DFT results

When half-Heusler ScPtSb in F-43m is calculated with r2SCAN, the volume of the conventional unit cell is 256.4 Å³, the number of atoms in the cell is 12 and the volume per atom is 21.37 Å³.

We ran r2SCAN on n = 2 Ruddlesden–Popper Sr₃Ti₂O₇ and found that its cell volume V (24 atoms) is 309.6 Å³.

We ran r2SCANh on sulvanite Cu3NbTe4 in P-43m and found that its volume of the unit cell is 213.1 Å³ and its number of atoms in the cell is 8.

We ran r2SCAN on CuIn₂ in Fm3̄m, no. 225 and found that its volume of the unit cell (Z = 4) is 250.0 Å³ and its volume per atom is 20.84 Å³.

We ran r2SCAN+U on Ni2InRuO6 in R3 and found that its volume of the conventional unit cell (hexagonal axes, 30 atoms) is 322.8 Å³.

When BaPbF6 in R-3m is calculated with r2SCAN, the unit cell volume (hexagonal axes) is 380.5 Å³ and the number of formula units Z is 3.

When Sr₂Al₂TiGeO₆(BO₃)₂ in R3̄, no. 148 is calculated with r2SCAN, the unit cell volume (hexagonal axes, 60 atoms) is 701.4 Å³.

We ran r2SCAN+rVV10 on K₃Nb₄W₁₈Bi₄ in P4/mmm, no. 123 and found that its unit-cell volume is 680.3 Å³, its number of formula units Z is 1 and its volume per atom is 23.46 Å³.

We ran CAM-B3LYP on BaSr2CoSi2O8 in P-3m1 (remark: doubtful: the result may have an error that comes from the set-up or the analysis) and found that its unit-cell volume (Z = 1) is 186.3 Å³.

When ordered Sn₀.₅Si₀.₅O₂ in Fmmm, no. 69 is calculated with PBEsol, the unit-cell volume (48 atoms) is 1101 Å³.

We ran r2SCAN on PuRu₂ in P6₃/mmc, no. 194 (remark: doubtful) and found that its unit cell volume (12 atoms) is 212.2 Å³.

We ran HISS on Y₂Co₂In in Immm, no. 71 (remark: doubtful: the cell isn't fully relaxed) and found that its volume of the conventional unit cell (Z = 2) is 215.7 Å³.